Simulation summary

Calculations on EuFeP2O7 in P-1 with r2SCAN+U yield a nearest neighbours (P–O) of 1.50 Å, a nearest neighbours (Fe–O) of 2.02 Å and a nearest neighbours (Eu–O) of 2.45 Å.

With r2SCAN+U shifted to the HSE06 gap, we obtain for cesium strontium nickel fluoride (Cs3SrNi2F9) in P-3m1 an onset of direct absorption at 1 per μm of 6.72 eV, a computed onset above band gap of 0.32 eV, an onset of direct absorption at 10 per μm of 6.77 eV, a direct absorption at 589 nm of 0.00 per μm and an efficiency of an ideal solar cell 0.5 μm thick by direct absorption of 0.0 %.

With r2SCAN+rVV10, we obtain for Na3AgBr4 in Pm-3m a mean Bader basin volume (Na) of 9.3 Å³, a mean Bader basin volume (Ag) of 20.9 Å³ and a mean Bader basin volume (Br) of 37.7 Å³.

With HSE06+SOC, we obtain for electrons in cubic TiS2 in Fd-3m a highest power factor over relaxation time (300 K) of 4.0 ×10¹⁰ W/(m K² s), a highest power factor over relaxation time (600 K) of 11 ×10¹⁰ W/(m K² s) and a highest power factor over relaxation time (900 K) of 23 ×10¹⁰ W/(m K² s).

With DFT (PBEsol), we obtain for Mn4Ni5 in I4/m a net moment of 0.2 μB per atom.

With r2SCAN meta-GGA, we obtain for chalcopyrite GaCuS2 an isochoric specific heat at 298 K of 0.453 J/(g K).

With r2SCAN meta-GGA, we obtain for V_{Cu}^{×} (site 2 of 3) in intermetallic La2Cu4AlSn3 in P-4m2 (simulation box of 30 atoms) a density of states within about 0.4 eV of the Fermi level of 0.408 states/eV per atom.

Calculations on Ca3Pt5Zn6 in Pmmn with r2SCAN meta-GGA yield a states at the Fermi level per eV per atom of its element (Ca 3d) of 0.32, a states at the Fermi level per eV per atom of its element (Pt 5d) of 0.20 and a states at the Fermi level per eV per atom of its element (Zn 3d) of 0.008.

With r2SCAN meta-GGA, we obtain for scandium nickel sulfide (Sc2NiS) in Cmcm an absorption of a small sphere in water (400 to 700 nm) of 22 μm²/μm³ and an absorption of a small sphere in water (700 to 1350 nm) of 7.6 μm²/μm³.

With r2SCAN meta-GGA, we obtain for TiBa5N4F2 in Amm2 a mean Bader basin volume (Ba) of 26.6 Å³, a mean Bader basin volume (Ti) of 9.2 Å³, a mean Bader basin volume (N) of 19.7 Å³ and a mean Bader basin volume (F) of 15.8 Å³.

Calculations on dysprosium sulfide (Dy5S7) in C2/m with r2SCAN meta-GGA yield a resistivity times mean free path along worst axis of 289 ×10⁻¹⁶ Ω m².

Calculations on C16H28Cu4I4N4O2S2 in P-1 with r2SCAN+rVV10 yield a mean Bader charge (I) of -0.48 e.

Calculations on Nb_{Zr} in zirconium sulfide (ZrS2) in R-3m (growth conditions giving the lowest defect formation energy) with r2SCAN+rVV10 with HSE06 band edges yield a formation energy with Fermi level in mid gap of 0.50 eV.

Calculations on intermetallic Pd8CuIn2 in C2/m with r2SCAN meta-GGA yield a mean Bader charge (Pd) of -0.23 e, a mean Bader charge (Cu) of 0.27 e and a mean Bader charge (In) of 0.80 e.

With r2SCAN+SOC, we obtain for CB electrons in CaBi6O20P4 in P-1 a Seebeck coefficient at 300 K (doping 1e+18 per cm³) of -663 μV/K, a Seebeck coefficient at 300 K (doping 1e+19 per cm³) of -465 μV/K, a Seebeck coefficient at 300 K (doping 1e+20 per cm³) of -269 μV/K and a Seebeck coefficient at 300 K (doping 1e+21 per cm³) of -89 μV/K.

With r2SCAN+U, we obtain for Cu2Co3O4 in Pca21 a largest atomic moment of 2.46 μB, a magnetisation of 0.00 T and a lead of parallel spins over the best other order of -43 meV per magnetic atom.

Calculations on intermetallic In3Ga2Sn3 in P-1 with r2SCAN meta-GGA yield an energy of formation of 0.1 eV per atom.

With HSE06+D3(BJ), we obtain for Zr3Ti3Te4 in Amm2 (-1% uniaxial strain along [100]) a volume of 21 Å³ per atom.

Calculations on intermetallic TaMnAl in R-3m with r2SCAN meta-GGA yield an electrons per atom (filled shells, Ta 5d) of 4.1, a band centre from the Fermi level (filled shells, Ta 5d) of -2.15 eV, an electrons per atom (filled shells, Mn 3d) of 5.7, a band centre from the Fermi level (filled shells, Mn 3d) of -2.70 eV, an electrons per atom (filled shells, Al 3p) of 2.4 and a band centre from the Fermi level (filled shells, Al 3p) of -4.01 eV.

With r2SCAN meta-GGA, we obtain for Sc2Pt4AlSi in Amm2 a colour CIELAB (L*) of 75, a colour CIELAB (a*) of -1, a colour CIELAB (b*) of 0.00 and a colour CIELAB (C*) of 1.

Calculations on intermetallic LaPt2Au3 in Imm2 with HSE06 hybrid DFT yield a computed band gap of 0.0 eV.

Calculations on Ru4Ca2Sr2SiGe3 in I4mm with r2SCAN meta-GGA yield a lowest optical phonon at the zone centre (negative if imaginary) of 102.0 cm⁻¹.

Calculations on intermetallic ScZrAu2Zn2 in P-3m1 with r2SCAN meta-GGA yield a states at the Fermi level per eV per atom of its element (Sc 3d) of 0.71, a states at the Fermi level per eV per atom of its element (Zr 4d) of 1.25, a states at the Fermi level per eV per atom of its element (Au 5d) of 0.079 and a states at the Fermi level per eV per atom of its element (Zn 3d) of 0.009.

Calculations on Ti6PdSb2 in P-62m with r2SCAN meta-GGA yield a field gradient Vzz (Pd) of 15.3 ×10²¹ V/m², a field gradient's asymmetry (Pd) of 0.00, a quadrupole coupling size (Pd) of 245 MHz, a highest NQR line (Pd) of 73.4 MHz, a field gradient Vzz (Sb) of 6.55 ×10²¹ V/m² and a field gradient's asymmetry (Sb) of 0.00.

Calculations on the (0001) surface of Sn2TaNbS4 in P-6m2 (ending in S over Ta) with r2SCAN meta-GGA yield a work function of 5.9 eV.

With r2SCAN+SOC, we obtain for lanthanum rhenium oxide (La2ReO5) in I4/m (remark: The undoped crystal's own electrons and holes change the coefficient by 10 μV/K or more up to 10¹⁹ per cm³ at 900 K, and the second set's often at heavier doping and lower temperature too. Those values hang on the gap, and on giving electrons and holes the same relaxation time. r2SCAN usually makes a gap too narrow. HSE06 gives these bands a gap of 1.98 eV) a undoped Seebeck coefficient (600 K) of 292 μV/K and a undoped Seebeck coefficient (900 K) of 279 μV/K.

Calculations on intermetallic Cu4AgAl3 in Pmma with r2SCAN meta-GGA yield a shear modulus of 56.8 GPa, a Young's modulus of 149 GPa, a Poisson ratio of 0.32, a density of 6.92 g/cm³, a hydrostatic bulk modulus of 135 GPa and a universal anisotropy index of 0.74.

With HSE06 hybrid DFT, we obtain for K2ReF7 in C2/c a computed least direct gap of 3.64 eV.

With r2SCAN with HSE06 band edges, we obtain for N_{C} in Mg2B24C in P-4n2 (growth conditions giving the lowest defect formation energy) a formation energy with Fermi level in mid gap of 1.28 eV.

With r2SCAN+SOC, we obtain for potassium chromium tin fluoride (K2CrSnF6) in C2/m a magnetic anisotropy constant of 0.44 MJ/m³ and a magnetic anisotropy energy of 0.45 meV per magnetic atom.

With r2SCAN meta-GGA, we obtain for AgRu2P4O14 in P-1 a states at the Fermi level of 0.15 per eV per atom.

Calculations on V_{Nb} in niobium iodide (NbI4) in Cmc2_1 (host decomposition products as atomic reservoirs) with r2SCAN+rVV10 with HSE06 band edges (remark: further charges may be stable) yield a formation energy with Fermi level at valence band top (charge +2) of 2.27 eV, a formation energy with Fermi level at valence band top (charge +1) of 2.21 eV, a formation energy with Fermi level at valence band top (charge 0) of 2.57 eV and a formation energy with Fermi level at valence band top (charge -1) of 2.86 eV.